| Crystal | Space group | System | Method | Remark | Formation energy with Fermi level in mid gap [eV] |
|---|---|---|---|---|---|
| tetragonal O₄Sn₂Ti | P4₂/mbc | substitutional In impurity at the Sn site, at the chemical potential limit most favorable to the defect | r²SCAN with HSE06 band edges | - | 0.85 |
| orthorhombic strontium thioaluminate | Fddd | substitutional Mg impurity at the Al site, Wyckoff position 32h (0.08, 0.3, 0.25), at the chemical potential limit most favourable to the defect | r²SCAN with HSE06 band edges | further charges may be stable | 0.04 |
| trigonal Bi₄SiTe₇ | P3̄m1 | Bi vacancy, Wyckoff position 2d (1/3, 2/3, 0.15), most favorable growth conditions for the defect | r²SCAN+rVV10 with HSE06 band edges | further charges may be stable; By its imaginary polar vibration the perfect crystal would distort at 0 K, and these numbers are for the undistorted form | 0.32 |
| tetragonal AgAl₃As₂Se₂ | P4̄m2 | Se vacancy, at the chemical potential limit most favorable to the defect | r²SCAN with HSE06 band edges | - | 1.80 |
| cubic GeSc₂Se₄ | Fd3̄m | Se on the Ge site, at the chemical potential limit most favorable to the defect | r²SCAN+rVV10 with HSE06 band edges | further charges may be stable | 1.27 |
| monoclinic As₂Ba₃O₁₆P₄ | C2/c | H in an interstitial position, at the chemical potential limit most favorable to the defect | r²SCAN with HSE06 band edges | further charges may be stable | 1.13 |
| orthorhombic HgP₂ | Pna2₁ | Hg vacancy, at the chemical potential limit most favorable to the defect | r²SCAN with HSE06 band edges | further charges may be stable | 0.93 |
| C-type dysprosium sesquioxide | - | Cr in an interstitial position, at the chemical potential limit most favorable to the defect | r²SCAN with HSE06 band edges | further charges may be stable | 1.50 |
| tetragonal copper magnesium tin selenide | I4̄ | substitutional Tm impurity at the Cu site, Wyckoff 2c, x = 0, y = 0.5, z = 0.25, in the chemical potential limit that most favors the defect | r²SCAN with HSE06 band edges | further charges may be stable | 1.88 |
| tetragonal ordered Cd₀.₇₅Zn₀.₂₅Te | I4̄2m | substitutional N impurity at the Te site, at the chemical potential limit most favorable to the defect | r²SCAN+rVV10 with HSE06 band edges | - | 2.52 |
| Ba2CaPd3O6 | Fmmm | La on Ca's site, in the growth that favours it most | r²SCAN with HSE06 band edges | further charges may be stable | 1.10 |
| monoclinic calcium dioxide | C2/c | substitutional F impurity at the O site, host decomposition products as atomic reservoirs | r²SCAN with HSE06 band edges | - | 0.22 |
| monoclinic CdCuGaS₃ | Cm | H in an interstitial position, at the chemical potential limit most favorable to the defect | r²SCAN with HSE06 band edges | - | 1.55 |
| orthorhombic CuP₂Se | Pbca | Se vacancy, at the chemical potential limit most favorable to the defect | r²SCAN+rVV10 with HSE06 band edges | - | 1.47 |
| orthorhombic indium sesquiselenide | Imm2 | substitutional Zr impurity at the In site, at the chemical potential limit most favorable to the defect | r²SCAN+rVV10 with HSE06 band edges | - | 1.54 |
| spurrite CCa₅O₁₁Si₂ | - | substitutional B impurity at the Si site, Wyckoff 4e, fractional coordinates (0.44, 0.22, 0.37), defect formation energy minimized over allowed chemical potentials | r²SCAN with HSE06 band edges | - | -0.23 |